Calculated properties

ZrHfS₄ (P3m1, No. 156); rev-vdW-DF2; unit-cell volume (12 atoms): 269.8 Å³
AlRuAs (P4/nmm, No. 129); r2SCAN; unit-cell volume (6 atoms): 95.38 Å³
HgPbSe₂ (P4̄m2, No. 115); PET-OMAD-S (machine-learned potential); unit-cell volume (Z = 1): 133.9 Å³
Ga5AlSb6 (P3m1); PBEsol; unit-cell volume: 343.9 Å³; number of atoms in the cell: 12
olivine-type CaYGaO₄; r2SCAN; unit-cell volume: 394.0 Å³; number of atoms in the cell: 28
indium monobismuthide (InBi) (Fm3̄m, No. 225); RPBE; unit-cell volume (8 atoms): 261.3 Å³
MnAl₇Nb₇WO₃₂ (Pm, No. 6); r2SCAN; unit-cell volume (Z = 1): 572.6 Å³; volume per atom: 11.93 Å³
Al2NP (R3m); optB86b-vdW; unit-cell volume (hexagonal axes, 12 atoms): 181.8 Å³
Zr₆BSnSi (P6̄2m, No. 189); PET-OMat-S (machine-learned potential); unit-cell volume (18 atoms): 356.1 Å³
α-Ti (P63/mmc); EAM (force field); unit-cell volume: 35.34 Å³; number of atoms in the cell: 2
B1 aluminium nitride; r2SCAN; unit-cell volume (8 atoms): 65.64 Å³; volume per atom: 8.205 Å³
Nb₂Mo₈CuPtAl₄ (Cm, No. 8); PET-OMAD-S (machine-learned potential); unit-cell volume (32 atoms): 483.8 Å³